Compound, Symmetry, System, Method, Remark, Workfunction [eV]
cubic antiperovskite Ca₃GeO, Pm3̄m, "(100) surface, terminated by half a layer of Ca₂O, with CaGe beneath", DFT (r2SCAN), "The ionisation energy lies outside the usual range, so it may be wrong", 1.75
AgZnGa, -, "(11-20) film, about 9 Å thick", DFT (PBEsol), -, 4.40
Ga₃Ir, P4₂/mnm, "(111) surface, Ga-terminated, with half a layer of Ga and 2 Ga beneath", DFT (r2SCAN), -, 4.43
In₅La₃, Cmcm, "(110) surface, terminated by half a layer of In, with La beneath", DFT (r2SCAN), -, 3.73
GaSi₆₄, P4̄3m, "(111) surface, Ga-terminated, with 16 Si beneath", DFT (r2SCAN), -, 4.63
Re₂Ho₂C₃, C2/m, (001) surface, DFT (r2SCAN), -, 4.54
In₄AsSe₃, I4/mmm, (101) surface, r²SCAN+rVV10, -, 4.19
Sn₂Ba₄O, P2₁/m, "(001) surface, Ba-terminated, with Ba and SnO beneath", DFT (r2SCAN), -, 2.06
Ti₂PSe₂, -, 2D form, r²SCAN+D3(BJ), -, 5.43
NiScSi₃, Cmmm, "(001) surface, NiSi₂-terminated, with ScSi beneath", DFT (r2SCAN), -, 5.22
Nb₂TaC₃, P4/nmm, "(100) surface, film 7.9 angstroms in thickness", HISS+SOC, -, 3.87
Al₂Ti₂N, P3̄m1, (011̄2) surface, DFT (r2SCAN), -, 3.89